Calculated properties

When gallium phosphide (R3m) is calculated with r2SCAN, the cell volume (hexagonal axes) is 364.5 Å³ and the number of atoms in the cell is 18.
We ran PET-MAD-S 1.6 (machine-learned potential) on β-RuP4 (P-1) and found that its cell volume (15 atoms) is 236.5 Å³ and its volume per atom is 15.77 Å³.
When scheelite-type hafnium germanate is calculated with PBE, the conventional cell volume is 255.4 Å³ and the number of atoms in the cell is 24.
When K2ScRuO6 (Fm-3m) is calculated with r2SCAN, the unit-cell volume is 505.7 Å³ and the number of formula units Z is 4.
We ran PBEsol on Ag5Zn3 (P4/mmm) and found that its conventional cell volume is 125.1 Å³, its number of atoms in the cell is 8 and its volume per atom is 15.64 Å³.
When Sc2Pt (Pnma) is calculated with r2SCAN, the cell volume V (12 atoms) is 244.2 Å³.
We ran PBE on NbP (I41md) and found that its volume of the unit cell (Z = 4) is 128.1 Å³.
When Cs2Cu2TeS (Pmmn) is calculated with r2SCAN, the cell volume V is 430.2 Å³, the number of formula units Z is 2 and the volume per atom is 35.85 Å³.
When SrBi2O6 (P-31m) is calculated with PBEsol, the unit cell volume is 144.2 Å³ and the number of formula units Z is 1.
We ran r2SCAN+U on Sr2Mn2O5 (P4/mmm) and found that its cell volume is 115.5 Å³ and its number of formula units Z is 1.
When Zr2GeSnO8 (I-4) is calculated with rigid-ion Morse (force field), the unit-cell volume is 264.5 Å³ and the number of atoms in the cell is 24.
When Sn2Ge3Se2S3 (Cm) is calculated with PET-OMat-S (machine-learned potential), the unit cell volume is 483.6 Å³ and the number of formula units Z is 2.